At the r²SCAN level, Ta3CoAl2C in Fd-3m shows a shear modulus of 169 GPa, a Young's modulus of 407 GPa, a Poisson ratio of 0.20, a density of 11.6 g/cm³, a hydrostatic bulk modulus of 229 GPa and a universal anisotropy index of 0.00.